Computed values

r²SCAN gives ScZnIn2 in Ama2, No. 40 a shortest Zn–In distance of 2.92 angstrom and a shortest Sc–In distance of 2.96 angstrom. r²SCAN gives Ag2SO4 in I-42m, No. 121 a shortest S–O distance of 1.49 angstrom and a shortest Ag–O distance of 2.37 angstrom. r²SCAN gives Ti2NiPd9 in P4/mmm a shortest Ti–Pd distance of 2.67 angstrom, a minimum Pd–Pd interatomic distance of 2.73 angstrom and a shortest Ni–Pd distance of 2.75 angstrom. r²SCAN gives Sc3PdZn2 in P-3m1, No. 164 a shortest Sc–Zn distance of 2.85 angstrom and a shortest Sc–Pd distance of 2.86 angstrom.